DFT results

| compound | symmetry | functional | remark | result | experiment |
|---|---|---|---|---|---|
| MgSn(CO3)2 | R-3 | optB86b-vdW | - | calculated density 3.80 g/cm³; decomposition energy ΔE$_{d}$ (compound minus competing phases) 45 meV/atom | - |
| Co3Si4O10(OH)2 | P-1 | r²SCAN+U+rVV10 | - | calculated density 3.56 g/cm³; decomposition energy ΔE$_{d}$ (compound minus competing phases) -23 meV/atom | - |
| orthorhombic La$_{7}$Ga$_{3}$N$_{2}$ | #65 | r2SCAN meta-GGA | - | calculated density 6.39 g/cm³ | - |
| tetragonal Pt$_{2}$ZnGa | #123 | r²SCAN+rVV10 | - | calculated density 15.30 g/cm³; decomposition energy ΔE$_{d}$ (compound minus competing phases) 44 meV/atom; E$_{coh}$ 4.86 eV per atom; total DOS at the Fermi energy 0.20 per eV per atom | - |
| tetragonal Nb$_{5}$H$_{4}$ | #87 | r2SCAN meta-GGA | - | calculated density 7.65 g/cm³; decomposition energy ΔE$_{d}$ (compound minus competing phases) 27 meV/atom; E$_{coh}$ 4.85 eV per atom; total DOS at the Fermi energy 0.20 per eV per atom | - |
| monoclinic Pd$_{7}$Au$_{3}$ | #12 | r2SCAN meta-GGA | - | calculated density 14.14 g/cm³; decomposition energy ΔE$_{d}$ (compound minus competing phases) 4 meV/atom; E$_{coh}$ 3.96 eV per atom; total DOS at the Fermi energy 1.07 per eV per atom | - |
| Ta2Fe3Ge | P63/mmc | r2SCAN meta-GGA | - | calculated density 12.22 g/cm³; decomposition energy ΔE$_{d}$ (compound minus competing phases) -39 meV/atom; E$_{coh}$ 5.87 eV per atom; total DOS at the Fermi energy 0.88 per eV per atom | - |
| hexagonal Cd$_{2}$MnO$_{3}$ | #186 | r2SCAN meta-GGA | not the ground state | calculated density 5.961 g/cm³; average nearest-neighbor distance 2.105 angstrom; lattice parameter a 3.528 angstrom; c-axis length 16.94 angstrom; avg. NN distance at the O site (4 neighbors) 2.150 angstrom | - |
| Cs2ErInBr6 | P21/c | HSEsol | - | calculated density 4.39 g/cm³; decomposition energy ΔE$_{d}$ (compound minus competing phases) 13 meV/atom | - |
| monoclinic AgHP$_{2}$O$_{6}$ | #15 | r²SCAN+rVV10 | - | calculated density 3.81 g/cm³ | - |
| rhombohedral LaFe$_{4}$Si$_{2}$ | #166 | r2SCAN meta-GGA | - | calculated density 6.33 g/cm³; decomposition energy ΔE$_{d}$ (compound minus competing phases) 7 meV/atom; E$_{coh}$ 4.94 eV per atom; total DOS at the Fermi energy 0.61 per eV per atom | - |
| orthorhombic SrO$_{2}$ (strontium dioxide) | #71 | r2SCAN meta-GGA | - | calculated density 4.35 g/cm³; decomposition energy ΔE$_{d}$ (compound minus competing phases) 23 meV/atom; E$_{coh}$ 4.55 eV per atom | SrO2 (tetragonal, I4/mmm): density = 4.7 g/cm³ |